PtP2O6F2(0001) surface (P-3), top layer F, then P
functional: r²SCAN+rVV10
cleavage energy Ecl: 14.7 meV Å⁻²
directionally averaged tensile surface stress: 0.1 N/m

SbSe2(20-1) surface (C2/m), top layer Se, then Se and Sb
functional: r²SCAN+rVV10
cleavage energy Ecl: 22.2 meV Å⁻²
directionally averaged tensile surface stress: 0.2 N/m